DFT results

[SevenNet-0 (machine-learned potential)] Mg3Y4Ru2 (P2/m): unit cell volume (Z = 1) = 232.0 Å³
[DFT (PBEsol)] W₂IrCo (P4/mmm): unit cell volume (4 atoms) = 55.26 Å³, volume per atom = 13.81 Å³
[DFT (r2SCAN)] Na4C4As (R-3m): unit cell volume (hexagonal axes) = 1030 Å³, number of formula units Z = 6, volume per atom = 19.07 Å³
[optB88-vdW] Sn₂PF (Pmn2₁): unit cell volume (8 atoms) = 204.2 Å³